Computed values

## ordered Mg0.2Hg0.8Te (space group I-4m2, tetragonal)
r²SCAN+rVV10 results
remark: may be too low, without LO-TO splitting
highest phonon frequency ω_max: 274 cm⁻¹